Computed values

1. LaRhPtGa2 (P4/nmm): DFT-r2SCAN plasma frequency 4.58 eV, rms Fermi velocity 4.57 ×10⁵ m/s, resistivity times mean free path 11.5 ×10⁻¹⁶ Ω m², lowest plasma frequency 2.97 eV, highest plasma frequency 5.20 eV, resistivity times mean free path along best axis 8.70 ×10⁻¹⁶ Ω m²